MgRh₄Zn₂Ga (space group P4/mmm, No. 123) by r²SCAN => reflectance (450 nm) 50 %, reflectance (550 nm) 49 %, reflectance (633 nm) 48 %, reflectance (650 nm) 48 %